Calculated properties

Crystal; Symmetry; Case; Theory; Remark; Zero phonon line (electron capture at charge 0) [eV]; Relaxation energy (electron capture at charge 0) [eV]; Mean phonon energy (electron capture at charge 0) [meV]; Lower bound on the Huang Rhys factor (electron capture at charge 0); Classical barrier to nonradiative capture (electron capture at charge 0) [eV]; Emission peak if radiative (electron capture at charge 0) [eV]
ordered Mg₀.₅Zn₀.₅O; Pmc2₁; Li replacing Zn (Li_Zn); DD-RSH-CAM; further charges may be stable; 3.28; 1.44; 52; 27.8; 0.59; 1.84
Ba₃CdTa₂O₉; P3̄m1; Ti replacing Ta (Ti_Ta); r2SCAN with HSE06 band edges; -; 4.10; 1.51; 51; 29.4; 1.11; 2.59